DFT results

At the r²SCAN+U shifted to the HSE06 gap level, Sr4CoTaO8 [Cmmm, No. 65] shows a static index of refraction (electronic only) of 2.01, an ε_inf of 4.06, a RI at 589 nm of 2.06, a long-wavelength Δn of 0.029, an optical anisotropy Δn (589 nm) of 0.037 and an Abbe number of 30.
According to r²SCAN+rVV10 shifted to the HSE06 gap, CsCu2SbCl6 [R-3, No. 148] has a static index of refraction (electronic only) of 1.88, an ε_inf of 3.53, a RI at 589 nm of 1.96, a long-wavelength Δn of 0.129, an optical anisotropy Δn (589 nm) of 0.166 and an Abbe number of 13.
At the r²SCAN+U shifted to the HSE06 gap level, NiTi4(PO4)6 [R-3, No. 148] shows a static index of refraction (electronic only) of 1.83, an ε_inf of 3.36, a RI at 589 nm of 1.88, a long-wavelength Δn of 0.010, an optical anisotropy Δn (589 nm) of 0.014 and an Abbe number of 24.
At the r²SCAN+U shifted to the HSE06 gap level, CaAcCr2O8 [I-4m2, No. 119] shows a static index of refraction (electronic only) of 2.18, an ε_inf of 4.74, a long-wavelength Δn of 0.038, an optical anisotropy Δn (589 nm) of 0.902, an E_onset (direct absorption, α = 1/μm) of 1.71 eV and a theoretical absorption onset relative to the band gap of 0.03 eV.
At the r²SCAN shifted to the HSE06 gap level, LiScZrS4 [Imma, No. 74] shows a static index of refraction (electronic only) of 2.55, an ε_inf of 6.48, a RI at 589 nm of 2.86, a long-wavelength Δn of 0.102, an optical anisotropy Δn (589 nm) of 0.212 and an E_onset (direct absorption, α = 1/μm) of 2.11 eV.
According to r²SCAN shifted to the HSE06 gap, Na4PtIn3O8 [C2/m, No. 12] has a static index of refraction (electronic only) of 2.01, an ε_inf of 4.03, a RI at 589 nm of 2.14, a long-wavelength Δn of 0.180, an optical anisotropy Δn (589 nm) of 0.333 and an E_onset (direct absorption, α = 1/μm) of 2.35 eV.
At the r²SCAN+U shifted to the HSE06 gap level, Fe3O2(BO3) [Pbam, No. 55] shows a static index of refraction (electronic only) of 2.17, an ε_inf of 4.69, a RI at 589 nm of 1.84, a long-wavelength Δn of 0.214, an optical anisotropy Δn (589 nm) of 0.773 and an E_onset (direct absorption, α = 1/μm) of 1.55 eV.
According to r²SCAN+rVV10 shifted to the HSE06 gap, Fr2ZnSe2 [Ibam] has a static index of refraction (electronic only) of 2.14, an ε_inf of 4.57, a RI at 589 nm of 2.25, a long-wavelength Δn of 0.086, an optical anisotropy Δn (589 nm) of 0.096 and an Abbe number of 12.
According to r²SCAN+rVV10 shifted to the HSE06 gap, BaAgP [I41md] has a static index of refraction (electronic only) of 3.30, an ε_inf of 10.9, a RI at 589 nm of 4.11, a long-wavelength Δn of 0.276, an optical anisotropy Δn (589 nm) of 0.964 and an E_onset (direct absorption, α = 1/μm) of 1.00 eV.
At the r²SCAN+rVV10 shifted to the HSE06 gap level, C14H12N2O3 [P-1, No. 2] shows a static index of refraction (electronic only) of 1.84, an ε_inf of 3.38, a RI at 589 nm of 1.90, a long-wavelength Δn of 0.448, an optical anisotropy Δn (589 nm) of 0.527 and an Abbe number of 17.
At the r²SCAN+rVV10 shifted to the HSE06 gap level, dirubidium pentasulfide (Rb2S5) [P212121, No. 19] shows a static index of refraction (electronic only) of 2.08, an ε_inf of 4.32, a RI at 589 nm of 2.20, a long-wavelength Δn of 0.101, an optical anisotropy Δn (589 nm) of 0.128 and an Abbe number of 8.7.
According to r²SCAN shifted to the HSE06 gap with spin–orbit coupling, Na2LiI3 [Immm, No. 71] has a static index of refraction (electronic only) of 1.90, an ε_inf of 3.61, a RI at 589 nm of 1.95, a long-wavelength Δn of 0.001, an optical anisotropy Δn (589 nm) of 0.002 and an Abbe number of 24.
According to r²SCAN shifted to the HSE06 gap, NaLa5S8 [I-4, No. 82] has a static index of refraction (electronic only) of 2.56, an ε_inf of 6.57, a RI at 589 nm of 2.74, a long-wavelength Δn of 0.025, an optical anisotropy Δn (589 nm) of 0.026 and an Abbe number of 11.
At the r²SCAN+rVV10 shifted to the HSE06 gap level, RbMgBi [P4/nmm, No. 129] shows a static index of refraction (electronic only) of 2.95, an ε_inf of 8.68, a RI at 589 nm of 3.55, a long-wavelength Δn of 0.143, an optical anisotropy Δn (589 nm) of 0.123 and an E_onset (direct absorption, α = 1/μm) of 1.08 eV.
According to r²SCAN shifted to the HSE06 gap, CsK2CuO2 [I4/mmm, No. 139] has a static index of refraction (electronic only) of 1.82, an ε_inf of 3.32, a RI at 589 nm of 1.89, a long-wavelength Δn of 0.053, an optical anisotropy Δn (589 nm) of 0.068 and an Abbe number of 16.
At the r²SCAN shifted to the HSE06 gap level, Li4InOsO6 [C2] shows a static index of refraction (electronic only) of 2.07, an ε_inf of 4.28, a RI at 589 nm of 2.17, a long-wavelength Δn of 0.138, an optical anisotropy Δn (589 nm) of 0.210 and an Abbe number of 11.